When SrCa₅Ge₂O₂ (I4/mmm, #139) is calculated with r2SCANh (remark: doubtful: the cell and its end members may not have kept one structure), the mixing enthalpy with respect to Pm3̄m Ca₃GeO and Pm3̄m Sr₃GeO is 15.83 meV atom⁻¹.